Computed values

With EAM (force field), we obtain for FePt in P-6m2 a unit-cell volume (Z = 1) of 24.82 Å³.
Calculations on rhombohedral CuPd$_2$Sn$_4$ in No. 166 with MACE-MPA-0 (machine-learned potential) yield a unit cell volume (hexagonal axes, 21 atoms) of 453.6 Å³.
With r²SCAN+U, we obtain for triclinic Bi$_2$NiO$_{12}$Pb$_2$Ti$_3$ in No. 1 a unit cell volume of 264.4 Å³ and a number of formula units Z of 1.
Calculations on Ti2CrN in P-3m1 with DFT-r2SCAN yield a unit cell volume of 102.7 Å³, a number of atoms in the cell of 8 and a volume per atom of 12.84 Å³.
Calculations on Mg7ZnO8 in R-3m with DFT-r2SCAN yield a unit cell volume (hexagonal axes) of 446.3 Å³, a number of formula units Z of 3 and a volume per atom of 9.299 Å³.
Calculations on tetragonal AlPd$_4$Sr$_2$Zn$_3$ in No. 115 with DFT-r2SCAN yield a unit cell volume of 196.6 Å³ and a number of atoms in the cell of 10.
Calculations on C2H2Cl4 in P21/c with HSE06+D3(BJ) yield a unit cell volume (Z = 2) of 282.2 Å³.
With DFT-r2SCAN, we obtain for tetragonal AgAs$_2$In$_3$Se$_2$ in No. 115 a cell volume V (8 atoms) of 226.5 Å³.
Calculations on monoclinic I$_6$Mg$_2$Zn in No. 12 with vdW-DF-C09 yield a unit cell volume (Z = 2) of 588.5 Å³ and a volume per atom of 32.69 Å³.
Calculations on tetragonal OS$_6$Sn$_2$Sr$_2$Zn in No. 113 with r²SCAN0 yield a unit cell volume of 594.7 Å³ and a number of atoms in the cell of 24.
Calculations on monoclinic Ag$_4$O$_5$Te in No. 15 with r²SCAN+rVV10 yield a conventional cell volume of 1070 Å³ and a number of atoms in the cell of 80.
Calculations on tetragonal AgGa$_2$LiSe$_4$ in No. 82 with N12 yield a cell volume of 381.4 Å³, a number of atoms in the cell of 16 and a volume per atom of 23.84 Å³.
With CAM-B3LYP, we obtain for NaMgAs in P4/nmm a cell volume (Z = 2) of 134.1 Å³ and a volume per atom of 22.35 Å³.
With TM, we obtain for orthorhombic RhV in No. 63 a cell volume of 215.4 Å³ and a number of formula units Z of 8.
Calculations on orthorhombic B$_8$MnW$_3$ in No. 69 with DFT-PBEsol (remark: not the ground state) yield a unit cell volume of 407.6 Å³ and a number of formula units Z of 4.
With r²SCAN+D3(BJ), we obtain for monoclinic ClSeV in No. 11 (remark: doubtful: it relaxed to a cell whose proportions differ from the given one's by over 8%) a cell volume (Z = 2) of 129.0 Å³.
With DFT-r2SCAN, we obtain for triclinic CdHg$_2$Se$_6$Zn$_3$ in No. 1 a conventional cell volume (Z = 1) of 309.4 Å³.
With DFT-r2SCAN, we obtain for monoclinic PdSi$_3$Y$_3$ in No. 12 a conventional cell volume (Z = 4) of 573.7 Å³.
With BEEF-vdW, we obtain for L21 Co$_2$CrIn a unit cell volume of 215.5 Å³, a number of atoms in the cell of 16 and a volume per atom of 13.47 Å³.
With DFT-r2SCAN, we obtain for rhombohedral Cu$_6$NiZn$_{12}$ in No. 148 a volume of the unit cell (hexagonal axes, 57 atoms) of 743.3 Å³.
Calculations on Sc3InN4 in Pm-3m with RPBE yield a unit-cell volume of 97.37 Å³, a number of formula units Z of 1 and a volume per atom of 12.17 Å³.
With DFT-r2SCAN, we obtain for CuSn2Sb3 in Cc a unit cell volume (Z = 4) of 761.5 Å³.
With DFT-PBEsol, we obtain for triclinic Al$_2$Cu$_2$S$_2$SeTe in No. 1 a unit cell volume of 166.2 Å³ and a number of formula units Z of 1.
Calculations on trigonal Hf$_4$S$_6$Se$_4$Zr in No. 156 with HSE06+D3 yield a volume of the conventional unit cell of 359.5 Å³ and a number of formula units Z of 1.